{"formula": "Ta₂Au₂Ge", "sg": "P1", "xc": "r2SCAN meta-GGA", "unit cell volume [Å³]": 1385, "number of atoms in the cell": 80}
{"formula": "RhB", "sg": "P63/mmc", "xc": "PET-OMAD-S (machine-learned potential)", "unit cell volume (Z = 2) [Å³]": 39.62}